Simulation summary

r2SCAN with HSE06 band edges run on AgZnPS4 in Pna21, interstitial Ag, in the growth limit that most favours this defect finished: energy of formation for net charge +1 with the electron chemical potential at the VBM = -0.66 eV, energy of formation for net charge -1 with the electron chemical potential at the VBM = 4.86 eV, energy of formation for net charge -2 with the electron chemical potential at the VBM = 8.29 eV, energy of formation for net charge -3 with the electron chemical potential at the VBM = 11.48 eV
r2SCAN+rVV10 with HSE06 band edges run on BaTb2S4 in Pnma, missing Tb atom, 4c site (0.07, 0.25, 0.39), most favorable growth conditions for this defect (remark: further charges may be stable) finished: energy of formation for net charge -3 with the electron chemical potential at the VBM = 6.50 eV
r2SCAN with HSE06 band edges run on Ba2Ti4O9F2 in C2/m, N on O's site, site 4i at 0.35 0 0.44, in the growth that favours it most finished: energy of formation for net charge +1 with the electron chemical potential at the VBM = 1.54 eV, energy of formation for net charge 0 with the electron chemical potential at the VBM = 2.25 eV, energy of formation for net charge -1 with the electron chemical potential at the VBM = 4.21 eV
r2SCAN+rVV10 with HSE06 band edges run on KF·2H2O in Pmc21, Ba on K's site, in the growth that favours it most (remark: further charges may be stable) finished: energy of formation for net charge +1 with the electron chemical potential at the VBM = -3.00 eV
r2SCAN+rVV10 with HSE06 band edges run on Ca2Bi2Se5 in P-3m1, missing Se atom, Wyckoff 2d, x = 1/3, y = 2/3, z = 0.41, chemical potentials most favourable to this defect finished: energy of formation for net charge +2 with the electron chemical potential at the VBM = 0.01 eV, energy of formation for net charge 0 with the electron chemical potential at the VBM = 1.43 eV, energy of formation for net charge -1 with the electron chemical potential at the VBM = 2.83 eV, energy of formation for net charge -2 with the electron chemical potential at the VBM = 4.11 eV
r2SCAN with HSE06 band edges run on tetragonal PbTiO3 in P4mm, F on O's site, site 1b at 0.5 0.5 0.84, in the growth that favours it most (remark: further charges may be stable) finished: energy of formation for net charge +1 with the electron chemical potential at the VBM = -1.49 eV, energy of formation for net charge 0 with the electron chemical potential at the VBM = 1.05 eV
r2SCAN with HSE06 band edges run on LiAuF4 in C2/c, Cl on F's site, site 8f at 0.13 0.34 0.18, in the growth that favours it most finished: energy of formation for net charge 0 with the electron chemical potential at the VBM = 0.97 eV
r2SCAN with HSE06 band edges run on Sr2ZnS3 in Pnma, interstitial S, in the growth limit that most favours this defect finished: energy of formation for net charge +2 with the electron chemical potential at the VBM = 0.33 eV, energy of formation for net charge +1 with the electron chemical potential at the VBM = 0.65 eV, energy of formation for net charge 0 with the electron chemical potential at the VBM = 1.17 eV, energy of formation for net charge -1 with the electron chemical potential at the VBM = 4.49 eV, energy of formation for net charge -2 with the electron chemical potential at the VBM = 6.94 eV
r2SCAN with HSE06 band edges run on CsNa8B21O36 in I-4, Be on B's site, site 2c at 0 0.5 0.25, in the growth that favours it most (remark: further charges may be stable) finished: energy of formation for net charge 0 with the electron chemical potential at the VBM = 1.03 eV, energy of formation for net charge -1 with the electron chemical potential at the VBM = 3.15 eV
r2SCAN with HSE06 band edges run on Zn2SeS in P-4m2, interstitial H, in the growth that favours it most finished: energy of formation for net charge +1 with the electron chemical potential at the VBM = 0.50 eV, energy of formation for net charge -1 with the electron chemical potential at the VBM = 4.10 eV
r2SCAN with HSE06 band edges run on Li7TaO6 in R3, Ni on Li's site, site 9b at 0.02 0.73 0.56, in the growth that favours it most finished: energy of formation for net charge +3 with the electron chemical potential at the VBM = -3.05 eV, energy of formation for net charge +2 with the electron chemical potential at the VBM = -2.79 eV, energy of formation for net charge +1 with the electron chemical potential at the VBM = -1.52 eV, energy of formation for net charge 0 with the electron chemical potential at the VBM = 1.74 eV, energy of formation for net charge -1 with the electron chemical potential at the VBM = 6.19 eV
r2SCAN with HSE06 band edges run on Ba3W2O9 in R-3c, H in an interstitial position, in the growth limit that most favours this defect finished: energy of formation for net charge +1 with the electron chemical potential at the VBM = -2.08 eV, energy of formation for net charge -1 with the electron chemical potential at the VBM = 5.59 eV